## La2Al2SeS5 (Pmc2_1)
DFT-PBE results
unit-cell volume: 428.8 Å³
number of formula units Z: 2

## MgPbCdSnTe4 (P2/m)
DFT-HSE06 results
unit-cell volume: 242.1 Å³
number of formula units Z: 1
volume per atom: 30.27 Å³

## FeCoPt (I4mm)
MACE-MPA-0 (machine-learned potential) results
unit-cell volume (6 atoms): 78.78 Å³

## Mo2O3(PO4)2 (Pc)
r²SCAN+U results
unit-cell volume (30 atoms): 421.8 Å³